YScTe2 (space group R-3m) was studied in r²SCAN, where its net magnetic moment equals 0.00 μB/formula unit.
Ba2LaTaO6 (space group C2/m) was studied in r²SCAN, where its total spin moment per formula unit equals 0.00 μB.